Simulation summary

At the r²SCAN level, Pd5GaP (P4/mmm) shows a volume of the unit cell (Z = 1) of 103.3 Å³ and a volume per atom of 14.75 Å³.
According to r2SCAN+rVV10, Y2ScN2 (Cm) has a volume of the unit cell (20 atoms) of 337.5 Å³.
According to rev-vdW-DF2, InB3N4 (P-6m2) has a volume of the unit cell of 96.81 Å³, a number of formula units Z of 1 and a volume per atom of 12.10 Å³.
At the MACE-MPA-0 (machine-learned potential) level, BaScCuTe3 (Cmcm) shows a volume of the unit cell (24 atoms) of 715.0 Å³ and a volume per atom of 29.79 Å³.
According to r²SCAN, the Ca-Co-Pt compound Ca$_2$CoPt$_3$ (R$\bar{3}$m) (remark: not the ground state) has a volume of the unit cell (hexagonal axes, Z = 3) of 323.8 Å³ and a volume per atom of 17.99 Å³.
According to GGA-PBEsol, Ag2VNbO6 (Fm-3m) has a volume of the unit cell (40 atoms) of 453.9 Å³.
At the r²SCAN level, the Zr-Fe-Au compound ZrFe$_4$Au (F$\bar{4}$3m) shows a volume of the unit cell (Z = 4) of 339.4 Å³.
According to HSE06, chalcopyrite CuGaTe2 (I-42d) has a volume of the unit cell (Z = 4) of 442.1 Å³ and a volume per atom of 27.63 Å³.
At the r²SCAN level, the Nb-Cu compound NbCu$_2$ (I4/mmm) shows a volume of the unit cell of 82.20 Å³ and a number of formula units Z of 2.
According to PET-OMAD-S (machine-learned potential), the Ru-Pt compound Ru$_3$Pt (Pm$\bar{3}$m) has a volume of the unit cell (Z = 1) of 54.82 Å³.
According to r²SCAN, BiAlO$_3$ (bismuth aluminum oxide) (R$\bar{3}$c) has a volume of the unit cell (hexagonal axes, Z = 6) of 322.4 Å³.
According to MACE-MPA-0+D3(BJ) (machine-learned potential), O$_8$Si$_3$Sn (C2/m) has a volume of the unit cell (24 atoms) of 215.0 Å³.
At the PET-OMat-S+D3(BJ) (machine-learned potential) level, Sr$_2$ZnBiAs (strontium zinc bismuth arsenide) (Cmc2$_1$) shows a volume of the unit cell (Z = 4) of 602.5 Å³ and a volume per atom of 30.13 Å³.
According to SevenNet-0 (machine-learned potential), Al$_5$N$_3$O$_3$ (Pmm2) has a volume of the unit cell of 128.5 Å³ and a number of formula units Z of 1.
At the r²SCAN level, cubic tin monotelluride shows a volume of the unit cell (8 atoms) of 257.5 Å³.
At the SevenNet-0 (machine-learned potential) level, Na$_2$CuW$_2$O$_8$ (sodium copper tungsten oxide) (P$\bar{1}$) shows a volume of the unit cell of 167.3 Å³ and a number of atoms in the cell of 13.
At the r2SCAN+D3 level, filled skutterudite EuRu$_4$Sb$_{12}$ shows a volume of the unit cell (34 atoms) of 801.4 Å³.
At the PET-OMAD-S (machine-learned potential) level, the Ta-W compound Ta$_5$W (Cmmm) shows a volume of the unit cell (Z = 2) of 207.5 Å³.
At the GFN1-xTB (tight binding) level, germanium carbide (P3m1) shows a volume of the unit cell (10 atoms) of 124.2 Å³.
At the GGA-PBE level, MgZn$_2$O$_3$ (magnesium zinc oxide) (Cmc2$_1$) shows a volume of the unit cell of 295.7 Å³, a number of formula units Z of 4 and a volume per atom of 12.32 Å³.
At the PET-OMat-S+D3(BJ) (machine-learned potential) level, SnPt2S6 (P-3m1) shows a volume of the unit cell (Z = 1) of 170.6 Å³.
According to GGA-PBEsol, BST50 (P4/mmm) has a volume of the unit cell (10 atoms) of 122.4 Å³ and a volume per atom of 12.24 Å³.
According to r2SCAN+rVV10, wurtzite-derived cadmium tin nitride has a volume of the unit cell (Z = 4) of 247.5 Å³.
At the LDA level, SrCa$_2$O$_3$ (strontium calcium oxide) (Immm) shows a volume of the unit cell (Z = 2) of 180.2 Å³.